Computed values

Formula  Space group  Theory  Result
NaBeCrTe3  Cmcm  r²SCAN+rVV10  nearest neighbours (Be–Te) 2.43 Å; nearest neighbours (Cr–Te) 2.76 Å; nearest neighbours (Na–Te) 3.27 Å
hexagonal GdZn3As3  P63/mmc  DFT-r2SCAN  nearest neighbours (Zn–As) 2.38 Å; nearest neighbours (Gd–As) 2.95 Å
C8H17N3O4S2  P21  r²SCAN+rVV10  nearest neighbours (C–H) 1.08 Å; nearest neighbours (C–N) 1.33 Å; nearest neighbours (O–S) 1.45 Å; nearest neighbours (N–S) 1.60 Å
tetragonal VAlGe  P4/nmm  DFT-r2SCAN  nearest neighbours (Al–Ge) 2.52 Å; nearest neighbours (V–Ge) 2.61 Å
triclinic C17H14Cu2I2NP  P-1  r²SCAN+rVV10  nearest neighbours (H–C) 1.08 Å; nearest neighbours (N–C) 1.34 Å; nearest neighbours (C–C) 1.38 Å; nearest neighbours (C–P) 1.82 Å; nearest neighbours (N–Cu) 1.96 Å; nearest neighbours (Cu–P) 2.20 Å
tetragonal mercury(II) oxide  -  DFT-r2SCAN  nearest neighbours (Hg–O) 2.40 Å
triclinic AgCu2PdCl6  P-1  r²SCAN+U+rVV10  nearest neighbours (Cu–Cl) 2.23 Å; nearest neighbours (Pd–Cl) 2.41 Å; nearest neighbours (Ag–Cl) 2.60 Å
tetragonal V2CrGe  P42/mmc  DFT-r2SCAN  nearest neighbours (V–V) 2.32 Å; nearest neighbours (Cr–Cr) 2.35 Å; nearest neighbours (V–Ge) 2.62 Å
Ag6Zn3Al  P21/m  DFT-r2SCAN  nearest neighbours (Ag–Al) 2.69 Å; nearest neighbours (Ag–Zn) 2.71 Å; nearest neighbours (Ag–Ag) 2.80 Å
orthorhombic AsPO5  P212121  DFT-r2SCAN  nearest neighbours (P–O) 1.53 Å; nearest neighbours (As–O) 1.76 Å
monoclinic In2Po5  C2/m  r²SCAN+rVV10  nearest neighbours (In–Po) 2.85 Å; nearest neighbours (Po–Po) 3.19 Å
Sc2Mn17C2  C2/m  DFT-r2SCAN  nearest neighbours (Mn–C) 1.91 Å; nearest neighbours (Mn–Mn) 2.47 Å; nearest neighbours (Sc–C) 2.47 Å
CeU4O10  I4/mmm  r²SCAN+U  nearest neighbours (U–O) 2.32 Å; nearest neighbours (Ce–O) 2.40 Å
tetragonal YAs2O4Cl  P4212  DFT-r2SCAN  nearest neighbours (As–O) 1.74 Å; nearest neighbours (Y–O) 2.25 Å; nearest neighbours (As–Cl) 2.92 Å; nearest neighbours (Y–Cl) 3.14 Å
hexagonal ordered ScGa1.5Al0.5  P63/mmc  DFT-r2SCAN  nearest neighbours (Ga–Ga) 2.55 Å; nearest neighbours (Ga–Al) 2.67 Å; nearest neighbours (Sc–Ga) 3.08 Å
Cs2NaNbOF5  I4mm  DFT-r2SCAN  nearest neighbours (Nb–O) 1.78 Å; nearest neighbours (Nb–F) 2.09 Å; nearest neighbours (Na–F) 2.39 Å; nearest neighbours (Cs–F) 3.09 Å
orthorhombic Ta5V  Cmmm  DFT-r2SCAN  nearest neighbours (Ta–V) 2.78 Å; nearest neighbours (Ta–Ta) 2.82 Å
trigonal BaZnOSe  P3m1  DFT-r2SCAN  nearest neighbours (Zn–O) 1.89 Å; nearest neighbours (Ba–O) 2.54 Å; nearest neighbours (Zn–Se) 2.55 Å
Mg2CoWO6  R3  r²SCAN+U  nearest neighbours (W–O) 1.87 Å; nearest neighbours (Mg–O) 2.00 Å; nearest neighbours (Co–O) 2.01 Å
rhombohedral RbTbS2  R-3m  r²SCAN+rVV10  nearest neighbours (Tb–S) 2.77 Å; nearest neighbours (Rb–S) 3.30 Å
orthorhombic AuF4  Fdd2  DFT-r2SCAN  nearest neighbours (Au–F) 1.89 Å
cubic TiFeRuSn  F-43m  DFT-r2SCAN  nearest neighbours (Fe–Sn) 2.67 Å; nearest neighbours (Ti–Fe) 2.67 Å; nearest neighbours (Ti–Ru) 2.67 Å
hexagonal NaBe4SbO7  P63mc  DFT-r2SCAN  nearest neighbours (Be–O) 1.63 Å; nearest neighbours (Sb–O) 1.98 Å; nearest neighbours (Na–O) 2.71 Å
orthorhombic ZrPt6Cu5  Cmmm  DFT-r2SCAN  nearest neighbours (Pt–Cu) 2.63 Å; nearest neighbours (Zr–Pt) 2.72 Å